{"formula": "In3 La3 Pt2 Zn1", "sg": "P-62m", "xc": "r²SCAN", "states at Fermi level with spin-orbit coupling [per eV per atom]": 0.38}
{"formula": "Ag1 Al1 F6 Sr1", "sg": "P-31c", "xc": "r²SCAN", "field gradient Vzz (Al) [×10²¹ V/m²]": 0.44, "field gradient's asymmetry (Al)": 0.00, "quadrupole coupling size (Al) [MHz]": 1.55, "highest NQR line (Al) [MHz]": 0.465, "field gradient Vzz (F) [×10²¹ V/m²]": 6.45, "field gradient's asymmetry (F)": 0.48}